Formula & Symmetry & Functional & Remark & Result \\
\hline
ZrPt2SSe5 & Cm & PET-OMAD-S+D3(BJ) (machine-learned potential) & doubtful: it relaxed to a cell whose proportions differ from the given one's by over 8% & volume of the unit cell (18 atoms) 353.8 Å³; volume per atom 19.65 Å³ \\
trigonal NbTa$_{2}$ & P$\bar{3}$m1 & PBE & - & unit cell volume (3 atoms) 54.70 Å³ \\
monoclinic MgF$_{2}$·5H$_{2}$O & C2/c & r²SCAN+D3 & - & unit cell volume (Z = 4) 623.5 Å³ \\
Sc2CrAl3 & P63/mmc & r2SCAN & - & unit-cell volume 215.4 Å³; number of formula units Z 2 \\
tetragonal Mo$_{2}$Si & I4/mcm & PET-MAD-S 1.6 (machine-learned potential) & - & volume of the conventional unit cell 172.1 Å³; number of atoms in the cell 12; volume per atom 14.34 Å³ \\
SnO & Fm-3m & PBE & - & cell volume V (8 atoms) 133.7 Å³; volume per atom 16.71 Å³ \\
L10 CoPt & P4/mmm & HSE03 & - & unit cell volume (Z = 1) 28.38 Å³ \\
Ca2GeS4 & Fddd & PET-OMat-S (machine-learned potential) & - & cell volume V 1424 Å³; number of formula units Z 8; volume per atom 25.42 Å³ \\
alpha-BeI$_{2}$ & Ibam & r²SCAN+D3(BJ) & - & volume of the unit cell (Z = 4) 413.7 Å³ \\
triclinic Fe$_{4}$O$_{3}$(PO$_{4}$)$_{2}$ & P$\bar{1}$ & PBE & - & unit cell volume 237.5 Å³; number of formula units Z 1 \\
rhombohedral Bi$_{2}$LuAlO$_{6}$ & R3 & PBE & - & unit cell volume (hexagonal axes, Z = 3) 487.4 Å³; volume per atom 16.25 Å³ \\
trigonal Bi$_{2}$Mg$_{4}$O$_{9}$ & P$\bar{3}$c1 & r²SCAN+rVV10 & - & unit cell volume (Z = 2) 341.4 Å³; volume per atom 11.38 Å³ \\